Simulation summary

Calculations on rhombohedral nickel trifluoride (NiF<sub>3</sub>) (space group R-3) with r2SCAN+U yield a principal EFG component V<sub>zz</sub> at the F site of 22.8 ×10²¹ V/m² and an EFG asymmetry (F) of 0.28.